Computed values

Task: estimate the r2SCAN shifted to the HSE06 gap result for Na3BiO4 (P2/c).
Answer: zero-frequency electronic refractive index 1.91, high-frequency dielectric constant ε_∞ 3.65, real part of the complex refractive index at 589 nm 2.00, double refraction at long wavelengths 0.085, optical birefringence at 589 nm 0.102 and photon energy at which the direct absorption coefficient reaches 1 μm⁻¹ 2.90 eV

Task: estimate the r2SCAN shifted to the HSE06 gap result for Na₃S₃Si (P2₁/c).
Answer: zero-frequency electronic refractive index 2.01, high-frequency dielectric constant ε_∞ 4.05, real part of the complex refractive index at 589 nm 2.09, double refraction at long wavelengths 0.078, optical birefringence at 589 nm 0.084 and Abbe no. 19

Task: estimate the r2SCAN+rVV10 shifted to the HSE06 gap result for Al₂Br₈InNa (P3̄m1).
Answer: zero-frequency electronic refractive index 1.75, high-frequency dielectric constant ε_∞ 3.05, real part of the complex refractive index at 589 nm 1.79, double refraction at long wavelengths 0.030, optical birefringence at 589 nm 0.032 and Abbe no. 24

Task: estimate the r2SCAN+rVV10 shifted to the HSE06 gap result for Br₇In₄ (C2/c).
Answer: zero-frequency electronic refractive index 2.11, high-frequency dielectric constant ε_∞ 4.44, real part of the complex refractive index at 589 nm 2.22, double refraction at long wavelengths 0.060, optical birefringence at 589 nm 0.096 and Abbe no. 12

In the lab, Mg2B2O5 (P21/c) shows a refractive index of 1.639 (suanite, at 589 nm, biaxial crystal).
Q: What does r2SCAN shifted to the HSE06 gap give for Mg2B2O5 (P21/c)?
A: The zero-frequency electronic refractive index is 1.62, the high-frequency dielectric constant ε_∞ is 2.61, the real part of the complex refractive index at 589 nm is 1.63, the double refraction at long wavelengths is 0.061, the optical birefringence at 589 nm is 0.063 and the Abbe no. is 80.

As measured, Co2SiO4 (Imma) has a refractive index of 1.95 (beta (modified spinel), at 589 nm, greatest principal value).
Q: What does r2SCAN+U shifted to the HSE06 gap give for β-cobalt(II) orthosilicate?
A: The zero-frequency electronic refractive index is 1.88, the high-frequency dielectric constant ε_∞ is 3.55, the real part of the complex refractive index at 589 nm is 1.92, the double refraction at long wavelengths is 0.028, the optical birefringence at 589 nm is 0.032 and the Abbe no. is 39.

Q: What does r2SCAN+rVV10 shifted to the HSE06 gap give for Ba2Sn3S8 (C2/m)?
A: The zero-frequency electronic refractive index is 2.40, the high-frequency dielectric constant ε_∞ is 5.74, the real part of the complex refractive index at 589 nm is 2.57, the double refraction at long wavelengths is 0.057, the optical birefringence at 589 nm is 0.082 and the photon energy at which the direct absorption coefficient reaches 1 μm⁻¹ is 2.45 eV.

Task: estimate the r2SCAN+U shifted to the HSE06 gap result for α-calcium chromite.
Answer: zero-frequency electronic refractive index 1.99, high-frequency dielectric constant ε_∞ 3.94, real part of the complex refractive index at 589 nm 2.03, double refraction at long wavelengths 0.084, optical birefringence at 589 nm 0.094 and Abbe no. 34

Task: estimate the r2SCAN shifted to the HSE06 gap result for O₅Sr₂Te (Cmcm).
Answer: zero-frequency electronic refractive index 1.76, high-frequency dielectric constant ε_∞ 3.09, real part of the complex refractive index at 589 nm 1.79, double refraction at long wavelengths 0.010, optical birefringence at 589 nm 0.014 and Abbe no. 38

Q: What does r2SCAN+rVV10 shifted to the HSE06 gap give for Pb6MoO6(BO3)2 (Cmcm)?
A: The zero-frequency electronic refractive index is 2.18, the high-frequency dielectric constant ε_∞ is 4.75, the real part of the complex refractive index at 589 nm is 2.27, the double refraction at long wavelengths is 0.020, the optical birefringence at 589 nm is 0.025 and the Abbe no. is 18.

Q: What does r2SCAN shifted to the HSE06 gap give for KMnO₈Se₂ (P1̄)?
A: The zero-frequency electronic refractive index is 1.76, the high-frequency dielectric constant ε_∞ is 3.10, the real part of the complex refractive index at 589 nm is 1.81, the double refraction at long wavelengths is 0.075, the optical birefringence at 589 nm is 0.104 and the Abbe no. is 19.

Q: What does r2SCAN+rVV10 shifted to the HSE06 gap give for HgIF (P21/m)?
A: The zero-frequency electronic refractive index is 2.28, the high-frequency dielectric constant ε_∞ is 5.20, the real part of the complex refractive index at 589 nm is 2.61, the double refraction at long wavelengths is 0.609, the optical birefringence at 589 nm is 1.070 and the photon energy at which the direct absorption coefficient reaches 1 μm⁻¹ is 2.02 eV.

Q: What does r2SCAN+rVV10 shifted to the HSE06 gap give for S₂Se₂VW (P6̄m2)?
A: The zero-frequency electronic refractive index is 3.57, the high-frequency dielectric constant ε_∞ is 12.8, the real part of the complex refractive index at 589 nm is 4.07, the double refraction at long wavelengths is 0.843, the optical birefringence at 589 nm is 0.937 and the photon energy at which the direct absorption coefficient reaches 1 μm⁻¹ is 1.27 eV.

Task: estimate the r2SCAN shifted to the HSE06 gap result for AlInO₆Zn₃ (R3m).
Answer: zero-frequency electronic refractive index 1.87, high-frequency dielectric constant ε_∞ 3.51, real part of the complex refractive index at 589 nm 1.92, double refraction at long wavelengths 0.010, optical birefringence at 589 nm 0.011 and Abbe no. 24

Task: estimate the r2SCAN+rVV10 shifted to the HSE06 gap result for K4BrCl3 (Cmmm).
Answer: zero-frequency electronic refractive index 1.56, high-frequency dielectric constant ε_∞ 2.45, real part of the complex refractive index at 589 nm 1.58, double refraction at long wavelengths 0.000, optical birefringence at 589 nm 0.000 and Abbe no. 46

Task: estimate the r2SCAN+rVV10 shifted to the HSE06 gap result for C₂₁H₁₄NOP (P2₁).
Answer: zero-frequency electronic refractive index 1.92, high-frequency dielectric constant ε_∞ 3.67, real part of the complex refractive index at 589 nm 2.05, double refraction at long wavelengths 0.479, optical birefringence at 589 nm 0.709 and photon energy at which the direct absorption coefficient reaches 1 μm⁻¹ 3.09 eV